With r2SCAN meta-GGA, we obtain for TiNb3Ga2C2 (space group P3m1) an energy above hull of 0.0 meV/atom, a cohesive energy of 6.29 eV/atom, a states at Fermi level of 0.36 per eV per atom, an unenhanced Sommerfeld coefficient of 6.80 mJ/(mol K²) and a density of 7.16 g/cm³.
Calculations on CaPd10P3 (space group Fm-3m) with r2SCAN meta-GGA yield an energy above hull of 19 meV/atom, a cohesive energy of 4.43 eV/atom, a states at Fermi level of 0.22 per eV per atom, an unenhanced Sommerfeld coefficient of 7.4 mJ/(mol K²) and a density of 9.00 g/cm³.
With r2SCAN meta-GGA, we obtain for PrRh2Ge2 (space group I4/mmm) an energy above hull of 0.0 meV/atom, a states at Fermi level of 0.54 per eV per atom, an unenhanced Sommerfeld coefficient of 6.40 mJ/(mol K²) and a density of 8.94 g/cm³.
Calculations on In3SbSe2 (space group I4/mmm) with r2SCAN+rVV10 yield an energy above hull of 64 meV/atom, a cohesive energy of 3.13 eV/atom, a states at Fermi level of 0.30 per eV per atom, an unenhanced Sommerfeld coefficient of 4.26 mJ/(mol K²), a density of 6.73 g/cm³ and a formation energy with spin-orbit coupling of -0.437 eV/atom.